Calculations on an iron-for-magnesium substitution (Fe_Mg) in karrooite (magnesium dititanate) (1 in 6) with DD-RSH-CAM (remark: doubtful) yield a calculated widest DOS gap near the Fermi level EF of 3.324 eV. Experiment gives undoped MgTi2O5 (pseudobrookite, Cmcm) a band gap of 3.4 eV.

Calculations on the Ba-Cu-Zn compound BaCu4Zn9 [I4/mcm] with r2SCAN yield a ⟨q_Bader⟩(Ba) of 1.25 e, a ⟨q_Bader⟩(Cu) of -0.29 e and a ⟨q_Bader⟩(Zn) of -0.01 e.

With r2SCAN, we obtain for Y3Rh9Si2Bi3 [P-62m] a reflectance at a wavelength of 450 nm of 48 %, a reflectance at a wavelength of 550 nm of 53 %, a reflectance at a wavelength of 633 nm of 56 % and a reflectance at a wavelength of 650 nm of 57 %.

Calculations on the Hf-Ta-In compound HfTa3In8 [I4/mmm] with HSE03 yield an atomic volume of 22 A^3/atom.